{"compound": "ordered AgInSe0.5S0.5Te", "space_group": "C2, No. 5", "method": "r2SCAN0", "AgInSeTe–AgInSTe mixing energy (I212121 endmembers as reference) [meV per atom]": -0.334}